First-principles data

| crystal | theory | remark | vibrational entropy at 300 K [k_B per atom] | E_ZPE [meV atom⁻¹] |
|---|---|---|---|---|
| amorphous Ta68Al25Zr7 oxide | r2SCAN+rVV10 | a learned potential made the glass | 2.27 | 75.7 |
| amorphous B51Ti25Al24 oxide | r2SCAN+rVV10 | a learned potential made the glass | 1.68 | 106 |
| amorphous Ge49Si8Te29Se14 | r2SCAN+rVV10 | a learned potential made the glass | 4.82 | 27.5 |
| amorphous Ga7Ge13Te80 | r2SCAN+rVV10 | a learned potential made the glass | 5.83 | 19.1 |
| amorphous Ge14Sb18Te51Se17 | r2SCAN+rVV10 | a learned potential made the glass | 5.71 | 20.1 |
| amorphous Si93Al7 oxynitride with 91% N | r2SCAN+rVV10 | a learned potential made the glass | 1.21 | 111 |
| amorphous Fe57Co21Ta12Cr10 | r²SCAN | a learned potential made the glass | 3.73 | 34.7 |
| amorphous As41Te59 | r2SCAN+rVV10 | a learned potential made the glass | 5.65 | 20.7 |
| amorphous Ge16Sn12Se72 | r2SCAN+rVV10 | a learned potential made the glass | 5.03 | 26.5 |
| amorphous Ge22Sb20S39Se19 | r2SCAN+rVV10 | a learned potential made the glass | 4.44 | 32.3 |
| amorphous 38.5Al2O3·51.9SiO2·9.6Ta2O5 | r2SCAN+rVV10 | a learned potential made the glass | 1.79 | 93.0 |
| non-crystalline SiO0.71N0.86 | r2SCAN+rVV10 | a learned potential made the glass | 1.35 | 109 |